DFT results

We ran PET-OMat-S (machine-learned potential) on Mn₂Gd₂O₇ [C2/m] (-3.6% uniaxial strain along [100]) and found that its volume is 15.3 Å³ per atom.
When PtCoFe₄Si₂ [P-4m2] is calculated with DFT-r2SCAN, the volume is 11.7 Å³ per atom.
We ran r2SCAN+U on CoAl3O6 [R32] and found that its volume is 8.5 Å³ per atom.
When NbScRa₂O₆ [Fm-3m] is calculated with DFT-r2SCAN, the volume is 14.5 Å³ per atom.